First-principles data

crystal; space group; system; functional; remark; result; experimental value
rhombohedral CoFe3La2; R-3m, #166; -; r2SCAN; -; "Re(ε) at 633 nm -2.3; Im(ε) at 633 nm 25"; -
monoclinic PdSmKO3; C2/m, #12; temp. 300 K; r2SCAN; -; "lattice thermal conductivity along the a axis 5.3 W/(m K); κph ∥ b 5.2 W/(m K); LTC along the c-axis 1.7 W/(m K)"; -
Ti5Co3; P63/mcm; -; r2SCAN; -; net magnetic moment μ 0.10 μ_B/atom; -
monoclinic ZrHf5N6; C2/m, #12; Ca as a dilute alloying solute; r2SCAN; -; "enthalpy of solution of Ca -1.87 eV; heat of solution of calcium at its solubility limit -0.13 eV; Ca solute misfit volume ΔV 2.5 Å3"; -
cubic Fe2NbHf; Fm-3m, #225; -; r2SCAN; -; "Re(ε) at 633 nm 3.7; Im(ε) at 633 nm 31"; -
Cu3FeCmTi3O12; R-3; -; r2SCAN+U; -; "hull distance 19 meV atom⁻¹; crystallographic density Dx 6.70 g/cm^3; total magnetic moment 9 μB per formula unit; formation energy with SOC -2.406 eV/atom"; -
Ti(PO4)F; C2/c; -; r2SCAN; -; "conduction-band effective mass at 6° from the c axis 1.9 m0; conduction-band effective mass 6° off the bc-plane normal 2.2 m0; effective mass of electrons along the crystallographic b axis 12 m0"; -
orthorhombic Ta4BTe8; Pbam, #55; -; r2SCAN+rVV10; -; DOS at the Fermi level (SOC included) 0.26 per eV per atom; -
monoclinic Fe3OF5; Pm, #6; -; r2SCAN+U; -; "electron effective mass mn* (density of states) 15 m0; effective conduction band density of states (300 K) 1.4e+21 per cm³; spacing of the two lowest conduction bands in the spin channel of the CBM 0.01 eV; separation between the spin-up and spin-down conduction band minima 0.10 eV; effective mass of a hole (m*h) 13 m0; density-of-states mass md* for holes 13 m0"; -
SrCd3C4N8; R-3m; -; PBEsol; doubtful: two programs disagree under PBEsol; "κl,avg (300 K) 3.360 W/(m K); κL,c(300 K) 4.039 W/(m K); directionally averaged lattice thermal conductivity at 300 K without isotope scattering 3.370 W/(m K)"; -
KNaSe; P4/nmm; -; r2SCAN+D4; -; "lowest Γ-point phonon frequency excluding acoustic modes (imaginary reported as negative) 83.07 cm^-1; mean clamped-ion dielectric constant 3.534; n∞ (orientational average) 1.880; birefringence Δn (ne − no) -0.003"; -
orthorhombic NdSF; Cmme, #67; -; B1WC; -; net magnetic moment μ 0.00 μ_B/atom; -
cubic VNb3; Fm-3m, #225; -; r2SCAN; -; "Re(ε) at 633 nm -1.4; Im(ε) at 633 nm 24"; -
tetragonal PtMoHf6; I4/mmm, #139; -; r2SCAN; -; "shear modulus 56.8 GPa; E 149 GPa; Poisson's coefficient ν 0.31; crystallographic density Dx 14.1 g/cm^3; bulk modulus (K) 128 GPa; universal elastic anisotropy index 0.36"; -
orthorhombic Sc4S3; Cmmm, #65; -; r2SCAN; -; "ħω_p,a 2.6 eV; plasma energy ħω_p in the b direction 2.8 eV; ħω_p,c 3.3 eV"; -
Rb2PbSnCl6; P21/c; -; r2SCAN+rVV10; -; electron effective mass m* 0.50 m0; -
orthorhombic AlTcPr; Imma, #74; -; r2SCAN; -; mean E_vac for a set of vacancies 1.81 eV; -
tetragonal NiCu5Pt2; I4/mmm, #139; -2% equibiaxial strain in (100); HSE06; -; average volume per atom 12.4 Å^3/atom; -
triclinic Rb7EuFe6O34P8; P-1, #2; -; r2SCAN+U; -; "dE_g/dP 43.1 meV/GPa; calculated band gap volume deformation potential -2.15 eV; calculated volume deformation potential of the minimum direct band gap -1.58 eV; fractional change in magnetic moment per fractional change in volume 0.01; bulk modulus (K) 50.0 GPa"; -
amorphous Fe60Y19B14Si7; -; -; r2SCAN; a learned potential made the glass; "harmonic cV at 100 K 0.241 kJ/(kg K); harmonic cV at 150 K 0.323 kJ/(kg K); harmonic cV at 200 K 0.369 kJ/(kg K); harmonic cV at 250 K 0.397 kJ/(kg K); harmonic cV at 300 K 0.414 kJ/(kg K); harmonic cV at 400 K 0.435 kJ/(kg K)"; -
Hf2Cr3Fe; C2/m; -; r2SCAN; -; "per-atom electron population of the occupied Hf(5d) states 3.1; hafnium 5d band centre (filled states only, Fermi level at zero) -1.84 eV; per-atom electron population of the occupied Cr(3d) states 5.1; chromium 3d band centre (filled states only, Fermi level at zero) -1.80 eV; per-atom electron population of the occupied Fe(3d) states 6.7; iron 3d band centre (filled states only, Fermi level at zero) -2.28 eV"; -
monoclinic FeLi4SiO6; C2, #5; -; r2SCAN+U; -; "hull distance 42 meV atom⁻¹; crystallographic density Dx 3.68 g/cm^3"; -
Rb2InBr4Cl; I4mm; -; HSE06; -; average volume per atom 39.2 Å^3/atom; -
triclinic Mn2Cu5O10; P-1, #2; -; r2SCAN+U; -; "second-order elastic constant C44 43.6 GPa; second-order elastic constant C55 43.6 GPa; second-order elastic constant C66 56.9 GPa; second-order elastic constant C14 4.2 GPa; second-order elastic constant C15 28.5 GPa; second-order elastic constant C16 24.9 GPa"; -
hexagonal Pt3Ru3W2; P-6m2, #187; -; r2SCAN; -; "phonon contribution to the basal-plane electrical resistivity at 300 K 27.69 μΩ cm; c-axis ρe-ph at 300 K 22.39 μΩ cm; dimensionless electron–phonon coupling λel-ph 0.379; electron mean free path (EMFP) at 300 K 6.118 nm"; -
tetragonal Ga4ZnPd3La2; P-4m2, #115; -; r2SCAN; -; Fermi-level density of states 0.69 per eV per atom; -
monoclinic TiSc4AsTe2; P2/m, #10; -; r2SCAN+rVV10; not the ground state; formation energy per atom -0.80 eV/atom; -
tetragonal Ga2InLa3; P4/mmm, #123; -; r2SCAN; -; "spectral width of the indefinite-permittivity range 0.00 eV; mean imaginary dielectric constant ε₂ due to interband transitions at wavelengths of 800 to 2500 nm 42"; -
Sr3AlSbO7; I4mm; -; r2SCAN; -; "Froehlich coupling parameter of the electron polaron 2.48; electron polaron binding energy Ep 156 meV; e⁻ polaron eff. mass 0.94 m0; hole Fröhlich coupling constant 4.43; binding energy of the hole polaron 285 meV; effective LO phonon energy ħω_LO 61 meV"; -
kesterite CZTS; -; +3.6% equibiaxial strain in (001); r2SCAN; -; "unit cell dimension a 5.609 Å; c-axis length 10.33 Å; crystallographic density Dx 4.490 g/cm^3; mean nearest-neighbor separation 2.346 Å; shortest center-to-vertex distance in the Sn coordination polyhedron 2.454 Å; distance from Sn to its farthest first-shell neighbor 2.454 Å"; "unstrained Cu2ZnSnS4 (kesterite, I-4): density 4.564 g/cm³ (300 K, X-ray); unstrained Cu2ZnSnS4 (tetragonal, I-4): a = 5.42, c = 10.892 Å"
cubic strontium chloride; -; n-type carriers; HSE06 + spin-orbit coupling; -; "thermoelectric power at 600 K and a carrier density of 1e+18 cm⁻³ -535 uV/K; thermoelectric power at 600 K and a carrier density of 1e+19 cm⁻³ -345 uV/K; thermoelectric power at 600 K and a carrier density of 1e+20 cm⁻³ -197 uV/K; thermoelectric power at 600 K and a carrier density of 1e+21 cm⁻³ -89 uV/K"; -
trigonal V4Ta2C3; P3m1, #156; -; vdW-DF3-opt1; -; average DOS within approximately ±0.2 eV of the Fermi level 0.425 states/eV per atom; -